Simulation summary

compound; symmetry; case; functional; remark; result
orthorhombic KNbO3; -; +1.5% shear, axes [001] and [100]; WC; doubtful: the cells may differ in a second way, such as a distortion that only some of them made, so their differences needn't come from the stated change; average electron effective mass 0.56 mₑ
CrVF6; R-3; -; r²SCAN+U; -; "rms displacement of Cr along c at 298 K 0.067 Å; u_rms of Cr perpendicular to c at 298 K 0.070 Å; rms displacement of V along c at 298 K 0.068 Å; u_rms of V perpendicular to c at 298 K 0.070 Å; rms displacement of F along c at 298 K 0.102 Å; u_rms of F perpendicular to c at 298 K 0.097 Å"
FeCu6Zn3; P21/m; -; r²SCAN; -; "smallest copper–copper separation d_min 2.53 Å; nearest-neighbour bond length d(Fe–Zn) 2.53 Å; nearest-neighbour bond length d(Cu–Zn) 2.55 Å"
Ni2RhSe6; C2/m; -; r²SCAN+rVV10; -; C46 12.3 GPa